{"formula": "RuCa6N5", "sg": "Cmcm, orthorhombic", "xc": "r2SCAN meta-GGA", "K/G": 3.33, "P-wave velocity VP [km/s]": 5.93, "shear wave velocity [km/s]": 2.75, "average acoustic velocity [km/s]": 3.09, "θD [K]": 355, "minimum phonon thermal conductivity [W/mK]": 0.94}
{"formula": "IrNiF6", "sg": "P-31c, trigonal", "xc": "r2SCAN+U", "F_vib including zero-point energy at 50 K [meV per atom]": 56, "F_vib including zero-point energy at 100 K [meV per atom]": 54, "F_vib including zero-point energy at 200 K [meV per atom]": 43, "F_vib including zero-point energy at 298 K [meV per atom]": 24, "F_vib including zero-point energy at 600 K [meV per atom]": -73, "F_vib including zero-point energy at 1000 K [meV per atom]": -259}